DFT results

Crystal	Symmetry	Case	Functional	Remark	Result
Sr3Ga2Al4	P-6m2	-	r²SCAN	-	mean Bader charge (Sr) 1.37 e; mean Bader charge (Ga) -1.30 e; mean Bader charge (Al) -0.38 e
Cs2AgU2S6	C2/m	-	r2SCAN+rVV10	-	mean Bader basin volume (Cs) 36.9 Å³; mean Bader basin volume (Ag) 20.6 Å³; mean Bader basin volume (U) 18.8 Å³; mean Bader basin volume (S) 31.0 Å³
YAg5Ga7	Imm2	-	r²SCAN	-	nearest neighbours (Ga–Ga) 2.54 Å; nearest neighbours (Ag–Ga) 2.66 Å; nearest neighbours (Y–Ga) 3.12 Å
Ag2PtF6	R-3	-	r2SCAN+rVV10	-	electron mass (in the ab plane) 4.9 m_e; electron mass (along c) 4.3 m_e
hexagonal La2O3	P-3m1	N on O's site next to Zr on La's site	HSE06	the host may rearrange around N_O–Zr_La(+5); N_O–Zr_La(+5) may not be converged	transition level above valence band (+5/+3) 1.61 eV; transition level below conduction band (+5/+3) 3.69 eV
KRbCu2C4	P4/mmm	2 + 2 superlattice	HSE06	-	density 2.540 g/cm³; mean distance to the nearest neighbour 1.886 Å; lattice constant a 4.446 Å; lattice constant c 19.82 Å; mean distance from Rb to its 8 nearest neighbours 3.205 Å; mean distance from K to its 8 nearest neighbours 3.205 Å
La2Pt4AuAl3	P-4m2	-	r²SCAN	-	absorption of a small sphere in water (400 to 700 nm) 20 μm²/μm³; absorption of a small sphere in water (700 to 1350 nm) 5.7 μm²/μm³
AlBN2	P-4m2	-	GGA-PBEsol	-	lowest optical phonon at the zone centre (negative if imaginary) 230.7 cm⁻¹; mean lattice thermal conductivity at 300 K 130.2 W/(m K); lattice thermal conductivity across the c axis at 300 K 150.6 W/(m K); lattice thermal conductivity along the c axis at 300 K 89.54 W/(m K); mean lattice thermal conductivity at 300 K with a single isotope of each element 133.7 W/(m K)